fcc Ag by PET-OMat-S (machine-learned potential) → unit-cell volume 71.46 Å³, number of atoms in the cell 4
Bi2MgO2F4 in P2_1/c by HSE06 → unit cell volume 477.0 Å³, number of formula units Z 4
ZrSn2S6 in C2/m by LDA → unit cell volume (18 atoms) 386.0 Å³
Zn2SnGeO6 in R3 by rigid-ion Morse (force field) → unit cell volume (hexagonal axes) 306.4 Å³, number of formula units Z 3, volume per atom 10.21 Å³
Y3Pt3Si2 in Pnma by r2SCAN → cell volume V 633.0 Å³, number of atoms in the cell 32
Sc5TiRu8In2 in P2/m by PBEsol → volume of the unit cell 251.3 Å³, number of formula units Z 1, volume per atom 15.71 Å³
PdB3 in P-3m1 by r2SCAN → cell volume V 142.4 Å³, number of atoms in the cell 16
Y2Co2In in Immm by PET-OMat-S (machine-learned potential) → cell volume V 200.1 Å³, number of formula units Z 2
moncheite (PtTe2) by vdW-DF3-opt2 → unit cell volume (Z = 1) 75.25 Å³
VAu2 in P6/mmm by PBEsol (remark: not the ground state; doubtful) → unit cell volume 48.28 Å³, number of atoms in the cell 3
Zr3GeN2 in P6_3/mmc by r2SCAN → unit cell volume (12 atoms) 174.0 Å³, volume per atom 14.50 Å³
CaIr2In3 in Cmcm by r2SCAN → volume of the conventional unit cell 507.1 Å³, number of atoms in the cell 24
Sc3Ru2Cd in P4/mmm by PBEsol → unit cell volume (6 atoms) 106.1 Å³, volume per atom 17.68 Å³
Pb6Se2S3 in C2 by PBEsol → unit cell volume (Z = 2) 611.4 Å³
LiZnPO4 in I-4 by PBEsol → cell volume (Z = 2) 166.0 Å³
ScAu4 in C2/m by HSE06 → unit cell volume (10 atoms) 177.3 Å³